compound; symmetry; system; method; remark; result
LiSr2US5; Cmc2_1; -; DFT (r2SCAN); -; "V_zz(Li) -0.155 ×10²¹ V/m²; electric field gradient asymmetry η at the lithium nucleus 0.99; magnitude of the Li quadrupole coupling constant 0.150 MHz; highest zero-field quadrupole resonance frequency of the Li nuclei 0.086 MHz"
PtAu2Zn3; C2/c; -; DFT (r2SCAN); -; "Pt 5d partial density of states at the Fermi level per eV per Pt atom 0.25; Au 5d partial density of states at the Fermi level per eV per Au atom 0.057; Zn 3d partial density of states at the Fermi level per eV per Zn atom 0.008"
Tl2UPuSe4; P2/m; -; r²SCAN+rVV10; -; "distance to the convex hull 2 meV per atom; energy of cohesion 4.45 eV per atom; mass density 8.35 g/cc; energy of formation including the spin-orbit interaction -1.239 eV per atom"
BaRh2Cd; R-3m; -; DFT (r2SCAN); -; "DOS within ~0.4 eV of E_F 0.695 states/eV per atom; highest zone-center phonon frequency of the computed cell 210.9 1/cm"
NaCoNbSe3; P2_1/m; -; DFT (r2SCAN); -; "mean Na Bader volume 9.8 Å^3; mean Co Bader volume 12.5 Å^3; mean Nb Bader volume 13.6 Å^3; mean Se Bader volume 29.9 Å^3"
C35H24Cu2N2O14; P-1; -; r²SCAN+rVV10; -; "d_NN(H–C) 1.08 Å; d_NN(C–O) 1.16 Å; d_NN(N–C) 1.33 Å; d_NN(C–C) 1.39 Å; d_NN(Cu–O) 1.96 Å"
NaZnP; P4/nmm; -; DFT (r2SCAN); -; "m_h* (ab plane) 0.32 m_e; hole effective mass along the c axis 2.8 m_e"
Co4Ge; I4/m; -; DFT (r2SCAN); -; "mass density 9.05 g/cc; energy of cohesion 4.56 eV per atom; density of states at the Fermi level 0.55 per eV per atom"
TiV6Mo3; P2_1/m; -; DFT (r2SCAN); -; "max. atomic moment 0.89 μB; magnetization 0.00 T; magnitude of the spin polarisation of the Fermi-level density of states 0.00 %; energy by which FM order is favored over the best competing order -13 meV per magnetic atom"
Ag4Sn; R-3m; -; r²SCAN+rVV10; -; E_form 0.03 eV per atom
AlB2-type MnB2; -; -; DFT-PBEsol; -; "minimum eigenvalue of the electron-phonon resistivity tensor ρ_e-ph at 300 K 20.89 μΩ·cm; magnitude of the mean spin polarization P of the phonon-limited conductivity 0.00 %; max. current spin polarization P_max over all directions (e–ph scattering only) 0.00 %"
C4H20B4I2N2O6; P-1; at 3 GPa; HSE06+D3(BJ); -; calculated E_gap 4.27 eV
HoAl3; Pm-3m; -; DFT (r2SCAN); -; "ε_1 at 633 nm 7.1; ε_2 at 633 nm 35"
Ba2DyBiO6; Fm-3m; p-type conduction; hybrid DFT (HSE06); -; "Seebeck coefficient at 900 K and a carrier concentration of 1e+18 cm⁻³ 887 uV/K; Seebeck coefficient at 900 K and a carrier concentration of 1e+19 cm⁻³ 689 uV/K; Seebeck coefficient at 900 K and a carrier concentration of 1e+20 cm⁻³ 490 uV/K; Seebeck coefficient at 900 K and a carrier concentration of 1e+21 cm⁻³ 292 uV/K"
BaMnIrO6; P312; at 600 K; r²SCAN+U; -; "wavenumber below which modes carry 50% of the heat in a polycrystal with 100 nm grains 63 1/cm; wavenumber below which modes carry 90% of the heat in a polycrystal with 100 nm grains 229 1/cm"
AgAuGa2O4; P-6m2; -; DFT (r2SCAN); -; N(E_F) including spin-orbit coupling 0.016 per eV per atom
zinc-blende GaP; F-43m; -; HSE06+D3; -; net spin moment 0.00 Bohr magnetons per atom
La8Cu8MnO17; P3m1; -; r²SCAN+U; -; "mass density 5.34 g/cc; E_hull (compound itself excluded from the hull) 36 meV per atom"
ordered Rb0.5Na0.5BiTi2O6; Amm2; -; DFT-PBEsol; doubtful: two programs disagree under PBEsol; electron band mass 0.95 m_e
YCu3O2(SeO3)2Cl; Pmmn; -; DFT (r2SCAN); -; net spin moment 0.20 Bohr magnetons per atom
Sr2AgSbO6; P2_1/c; -; r²SCAN with spin–orbit coupling; The undoped crystal's own electrons and holes change the coefficient by 10 μV/K or more up to 10¹⁸ per cm³ at 900 K, and the second set's often at heavier doping and lower temperature too. Those values hang on the gap, and on giving electrons and holes the same relaxation time. r2SCAN usually makes a gap too narrow; S_undoped(900 K) with DOS scattering -324 uV/K
In2Al2N3As; Pmm2; -; PET-OMAD-S (machine-learned potential); -; lowest optical-branch frequency at the BZ center (negative for an imaginary mode) 74.36 1/cm
Li2BeSiO4; C2221; -; DFT (r2SCAN); signs depend on the cell's orientation; "piezoelectric stress coefficient e14 0.20 C/m2; piezoelectric stress coefficient e25 0.17 C/m2; piezoelectric stress coefficient e36 0.08 C/m2"
SrCd2As2; P-3m1; electron carriers; HSE06 with spin–orbit coupling; -; "(S²σ/τ)_max at T = 300 K subject to abs(S) ≥ 100 μV/K 1.3 ×10¹⁰ W/(m K² s); (S²σ/τ)_max at T = 600 K subject to abs(S) ≥ 100 μV/K 11 ×10¹⁰ W/(m K² s); (S²σ/τ)_max at T = 900 K subject to abs(S) ≥ 100 μV/K 21 ×10¹⁰ W/(m K² s)"
Ti2Mn3Si; P6_3/mmc; -; DFT (r2SCAN); -; "mass density 5.92 g/cc; energy of cohesion 4.33 eV per atom; density of states at the Fermi level 0.60 per eV per atom"
C2H2N6; P21/c; -; r²SCAN+rVV10; -; "mass density 1.95 g/cc; E_hull (compound itself excluded from the hull) 412 meV per atom; energy of cohesion 4.61 eV per atom"
ordered Zr0.75Ti0.25N; R-3m; C_i; DFT (r2SCAN); -; "single-atom carbon binding energy in the host -3.46 eV; partial atomic volume of a single added C atom 11.3 Å^3; total magnetic moment of the cell with one extra C atom relative to the pristine cell 0.00 μB"
ZnAl2Se4; C2/m; -; DD-RSH-CAM with spin-orbit coupling; -; calculated energy by which the lowest direct gap exceeds the band gap with the DD-RSH-CAM functional 0.42 eV
Sr4Pt; P2/m; on the lattice of Ba4Pt; AM05+U; -; DOS within ~0.2 eV of E_F 0.755 states/eV per atom
Lu2ZnC; P6_3/mmc; -; DFT-PBEsol; -; "DOS within ~0.2 eV of E_F 0.939 states/eV per atom; Voigt–Reuss–Hill shear modulus 19.30 GPa; E_VRH 53.22 GPa; elastic stiffness c11 137.2 GPa; elastic stiffness c12 51.59 GPa; elastic stiffness c13 57.01 GPa"
Ca4ZnAl; P4/mmm; -; DFT (LDA); -; DOS within ~0.4 eV of E_F 0.758 states/eV per atom
Mg4Pt2GaSi; P-6m2; -; DFT (r2SCAN); -; "interband contribution to ε_2 at 0.5 eV 5.8; interband contribution to ε_2 at 0.75 eV 24; interband contribution to ε_2 at 1 eV 15; interband contribution to ε_2 at 1.25 eV 13; interband contribution to ε_2 at 1.5 eV 12; interband contribution to ε_2 at 2 eV 18"